Computed values

When AlAsS₄ (space group I4̄) is calculated with LDA, the cell volume (Z = 2) is 262.8 Å³.

When BeCdSn₂As₄ (space group I4̄2m) is calculated with r²SCAN+rVV10, the unit-cell volume is 395.2 Å³ and the number of atoms in the cell is 16.

We ran r²SCAN+D3(BJ) on Ba₂AuSbS₄ (space group Pmmm) and found that its cell volume V is 225.9 Å³ and its number of atoms in the cell is 8.

We ran PBE on Ni3Te2 (space group P21/m) and found that its conventional cell volume (10 atoms) is 177.2 Å³.

When ErHg₃ (space group P6₃/mmc) is calculated with r2SCAN, the unit-cell volume (8 atoms) is 182.7 Å³.

We ran r2SCAN on BeHg₃S₂Te₂ (space group R3m) and found that its unit cell volume (hexagonal axes) is 655.9 Å³, its number of atoms in the cell is 24 and its volume per atom is 27.33 Å³.

We ran HSE06 on BaSr₂Cu₄ (space group Immm) and found that its cell volume is 391.9 Å³ and its number of formula units Z is 2.

When CaBi (space group P63/mmc) is calculated with HSE06, the cell volume V (Z = 2) is 139.3 Å³ and the volume per atom is 34.84 Å³.

When La₂MgNi₃As₄ (space group P4̄m2) is calculated with r2SCAN, the conventional cell volume (Z = 1) is 181.7 Å³.

When Cd₂MnS₃ (space group P6₃mc) is calculated with PET-OMat-S (machine-learned potential) (remark: not the ground state), the unit cell volume (Z = 2) is 297.5 Å³.

When LuYSc₂O₆ (space group P4/mmm) is calculated with PBEsol, the conventional cell volume (Z = 1) is 124.4 Å³.

We ran r²SCAN+rVV10 on In₂AlAsSe₃ (space group Cm) and found that its volume of the conventional unit cell (14 atoms) is 380.9 Å³.

When BaSrGa₂Al₂ (space group P4mm) is calculated with LDA, the volume of the unit cell is 149.4 Å³ and the number of atoms in the cell is 6.

When GaAlAsSb (space group R3m) is calculated with PBE, the cell volume (hexagonal axes) is 326.1 Å³ and the number of formula units Z is 3.

We ran PBEsol on YPt₃Ge (space group P4mm) and found that its unit cell volume (Z = 1) is 91.51 Å³.

We ran PBE+U on BaIn₂V₄O₁₂ (space group I4̄) and found that its unit-cell volume (38 atoms) is 722.4 Å³.

When Mg2Ga5 (space group I4/mmm) is calculated with r2SCAN, the unit cell volume is 518.8 Å³ and the number of atoms in the cell is 28.

When Ba₃ZnO₄ (space group Cmmm) is calculated with PBEsol, the cell volume V is 300.6 Å³, the number of atoms in the cell is 16 and the volume per atom is 18.79 Å³.

When PbMg₃S₂Se₂ (space group Cmmm) is calculated with r²SCAN+D3(BJ), the cell volume is 337.2 Å³, the number of formula units Z is 2 and the volume per atom is 21.08 Å³.

When CaZnCuGe₂ (space group I4̄m2) is calculated with LAK, the conventional cell volume (10 atoms) is 187.1 Å³.

When SrGeS3 (space group R3m) is calculated with PBEsol, the volume of the conventional unit cell (hexagonal axes) is 321.6 Å³ and the number of atoms in the cell is 15.

We ran r2SCAN on MgO and found that its unit cell volume is 73.84 Å³ and its number of formula units Z is 4.

When Ni₂Cu₃ (space group C2/m) is calculated with PET-MAD-S 1.6 (machine-learned potential), the unit-cell volume (Z = 2) is 109.4 Å³ and the volume per atom is 10.94 Å³.

We ran PET-OMat-S (machine-learned potential) on YScInN₃ (space group Cm) and found that its unit cell volume is 315.6 Å³ and its number of formula units Z is 4.

We ran r²SCAN+SOC on Sc₃UCo₆Ge₂ (space group P3m1) and found that its unit cell volume is 167.0 Å³ and its number of formula units Z is 1.

We ran rev-vdW-DF2 on ScB₂N₃ (space group Fmm2) and found that its unit cell volume (Z = 4) is 236.5 Å³ and its volume per atom is 9.856 Å³.

We ran PBEsol on CrPd₁₂Sn₃ (space group P4/mmm) and found that its unit-cell volume is 245.0 Å³, its number of formula units Z is 1 and its volume per atom is 15.31 Å³.

We ran rev-vdW-DF2 on Pt₃S₂Se₄ (space group C2/m) and found that its unit-cell volume (18 atoms) is 362.1 Å³.

We ran r²SCAN+rVV10 on Ni₂RhTe₃ (space group P2₁/m) and found that its conventional cell volume (12 atoms) is 254.4 Å³ and its volume per atom is 21.20 Å³.

We ran PBEsol on NaMnVF₆ (space group P4₂nm) and found that its cell volume V (Z = 2) is 228.8 Å³ and its volume per atom is 12.71 Å³.

When CsI (space group P63/mmc) is calculated with HSE06, the volume of the unit cell (Z = 2) is 238.8 Å³.

We ran PET-OMAD-S (machine-learned potential) on CGeSi4 (space group Imm2) and found that its unit cell volume (12 atoms) is 199.5 Å³.